rhombohedral ErTlS2 [R-3m, rhombohedral] by r2SCAN+rVV10 -> mean Bader charge (Tl) 0.62 e, mean Bader charge (Er) 1.96 e, mean Bader charge (S) -1.29 e
rhombohedral ordered Rb0.5K0.5BaBr3 [R3, rhombohedral] by r2SCAN+rVV10 -> mean Bader charge (Rb) 0.85 e, mean Bader charge (K) 0.85 e, mean Bader charge (Ba) 1.57 e, mean Bader charge (Br) -0.81 e
Rb2PbNpS4 [P2/m] by r2SCAN+rVV10 -> mean Bader charge (Rb) 0.80 e, mean Bader charge (Pb) 1.05 e, mean Bader charge (Np) 2.04 e, mean Bader charge (S) -1.17 e
orthorhombic AuTlS [Pmma, orthorhombic] by r2SCAN+rVV10 -> mean Bader charge (Tl) 0.59 e, mean Bader charge (Au) 0.00 e, mean Bader charge (S) -0.59 e
tetragonal Pd3IrMg4 [P4/mmm, tetragonal] by r2SCAN -> mean Bader charge (Mg) 1.59 e, mean Bader charge (Ir) -2.18 e, mean Bader charge (Pd) -1.40 e
monoclinic NpScK2Se4 [P2/m, monoclinic] by r2SCAN+rVV10 -> mean Bader charge (K) 0.79 e, mean Bader charge (Sc) 1.83 e, mean Bader charge (Np) 1.79 e, mean Bader charge (Se) -1.30 e
MgTiNi14 [P4/mmm] by r2SCAN -> mean Bader charge (Mg) 1.60 e, mean Bader charge (Ti) 1.43 e, mean Bader charge (Ni) -0.22 e
orthorhombic ZnAgY3 [Cmcm, orthorhombic] by r2SCAN -> mean Bader charge (Y) 1.17 e, mean Bader charge (Ag) -1.79 e, mean Bader charge (Zn) -1.58 e
Y5BiS4 [C2/m] by r2SCAN -> mean Bader charge (Y) 1.71 e, mean Bader charge (Bi) -1.70 e, mean Bader charge (S) -1.72 e
Yb2Mn2O7 [Fd-3m] by r2SCAN+U -> mean Bader charge (Yb) 2.17 e, mean Bader charge (Mn) 2.04 e, mean Bader charge (O) -1.20 e
Sn(AsO4)(OH) [P-1] by r2SCAN -> mean Bader charge (Sn) 2.69 e, mean Bader charge (H) 0.64 e, mean Bader charge (As) 2.89 e, mean Bader charge (O) -1.25 e
YSc3Ir2 [Pmc21] by r2SCAN -> mean Bader charge (Y) 1.57 e, mean Bader charge (Sc) 1.46 e, mean Bader charge (Ir) -2.98 e
rhombohedral AlAg3Sc4 [R-3m, rhombohedral] by r2SCAN -> mean Bader charge (Sc) 1.50 e, mean Bader charge (Ag) -1.59 e, mean Bader charge (Al) -1.25 e
tetragonal CrAlCdO4 [P4_122, tetragonal] by r2SCAN+U -> mean Bader charge (Cd) 1.27 e, mean Bader charge (Al) 2.58 e, mean Bader charge (Cr) 1.85 e, mean Bader charge (O) -1.43 e
hexagonal ordered V2Ge0.5Si0.5N [P-6m2, hexagonal] by r2SCAN -> mean Bader charge (V) 1.27 e, mean Bader charge (Ge) -0.81 e, mean Bader charge (Si) -0.82 e, mean Bader charge (N) -1.74 e
tetragonal Pd5Ca2Sb2 [P4/mmm, tetragonal] by r2SCAN -> mean Bader charge (Ca) 1.43 e, mean Bader charge (Pd) -0.57 e, mean Bader charge (Sb) 0.00 e
hexagonal Ir3Ta [P6_3/mmc, hexagonal] by r2SCAN -> mean Bader charge (Ta) 1.77 e, mean Bader charge (Ir) -0.59 e
trigonal Fe2YSr3O9 [P-3m1, trigonal] by r2SCAN+U -> mean Bader charge (Sr) 1.63 e, mean Bader charge (Y) 2.16 e, mean Bader charge (Fe) 1.98 e, mean Bader charge (O) -1.23 e
Ca3(PO4)2 [P21/c] by r2SCAN -> mean Bader charge (Ca) 1.66 e, mean Bader charge (P) 3.87 e, mean Bader charge (O) -1.59 e
rhombohedral Zn8CuMg3 [R3m, rhombohedral] by r2SCAN -> mean Bader charge (Mg) 1.57 e, mean Bader charge (Cu) -0.22 e, mean Bader charge (Zn) -0.56 e
monoclinic Ru2LaCaSi4 [Pm, monoclinic] by r2SCAN -> mean Bader charge (Ca) 1.38 e, mean Bader charge (La) 1.46 e, mean Bader charge (Ru) -1.23 e, mean Bader charge (Si) -0.10 e
monoclinic SnTlLiTe2 [C2/m, monoclinic] by r2SCAN+rVV10 -> mean Bader charge (Li) 0.87 e, mean Bader charge (Tl) 0.43 e, mean Bader charge (Sn) 0.60 e, mean Bader charge (Te) -0.95 e
Y2MnCo3Ge4 [P-4m2] by r2SCAN -> mean Bader charge (Y) 1.73 e, mean Bader charge (Mn) 0.46 e, mean Bader charge (Co) -0.46 e, mean Bader charge (Ge) -0.63 e
tetragonal Ga2Ag [I4/mcm, tetragonal] by r2SCAN -> mean Bader charge (Ag) -0.40 e, mean Bader charge (Ga) 0.20 e
monoclinic ZnAuSb2 [Cm, monoclinic] by r2SCAN -> mean Bader charge (Au) -0.63 e, mean Bader charge (Zn) 0.42 e, mean Bader charge (Sb) 0.11 e
trigonal Al2SrSi2 [P-3m1, trigonal] by r2SCAN -> mean Bader charge (Sr) 1.38 e, mean Bader charge (Al) 1.82 e, mean Bader charge (Si) -2.51 e
rhombohedral PtSr6Ba3 [R-3m, rhombohedral] by r2SCAN -> mean Bader charge (Ba) 0.07 e, mean Bader charge (Sr) 0.48 e, mean Bader charge (Pt) -3.10 e
monoclinic Pu2AgLiSe4 [P2/m, monoclinic] by r2SCAN -> mean Bader charge (Li) 0.91 e, mean Bader charge (Ag) 0.41 e, mean Bader charge (Pu) 1.71 e, mean Bader charge (Se) -1.19 e
Lu2CuB4O10 [P21/c] by r2SCAN+U -> mean Bader charge (Lu) 2.26 e, mean Bader charge (Cu) 1.23 e, mean Bader charge (B) 2.43 e, mean Bader charge (O) -1.55 e
triclinic C16H15AgN4O3S [P-1, triclinic] by r2SCAN+rVV10 -> mean Bader charge (Ag) 0.67 e, mean Bader charge (C) 0.13 e, mean Bader charge (O) -1.42 e, mean Bader charge (N) -0.80 e, mean Bader charge (H) 0.09 e, mean Bader charge (S) 3.38 e
tetragonal AlPd3Ca2Si4 [P-4m2, tetragonal] by r2SCAN -> mean Bader charge (Ca) 1.40 e, mean Bader charge (Pd) -1.18 e, mean Bader charge (Al) 1.76 e, mean Bader charge (Si) -0.26 e
Ra2La4CuPtO10 [Cmmm] by r2SCAN+U -> mean Bader charge (Ra) 1.58 e, mean Bader charge (La) 2.08 e, mean Bader charge (Cu) 1.00 e, mean Bader charge (Pt) 0.69 e, mean Bader charge (O) -1.32 e